| compound | space group | case | functional | result |
|---|---|---|---|---|
| MgCr2SnSe6 | R3 | - | r2SCAN | Curie point T_c 101 K; molecular-field ordering temperature 145 K; Curie–Weiss temperature 144 K; magnon energy bandwidth 52 meV; quadratic spin-wave dispersion coefficient 87 meV Å²; micromagnetic exchange stiffness 0.94 pJ/m |
| PaI4F | I4/m | - | r2SCAN+rVV10 shifted to the HSE06 gap | static refractive index n(0) 2.14; ε_inf 4.58; refractive index at 589 nm 2.33; birefringence in the long-wavelength limit 0.480; Δn(589 nm) 0.663; lowest photon energy with direct absorption coefficient α_dir ≥ 1 μm⁻¹ 2.55 eV |
| (103)-oriented Sr4AcAsSe4 surface | P21/m | - | r2SCAN+rVV10 | surface IP 3.5 eV |
| AgCuAl2S4 | I-42m | neutral missing aluminum atom, Al-rich conditions | r2SCAN | unrelaxed E_form 5.26 eV |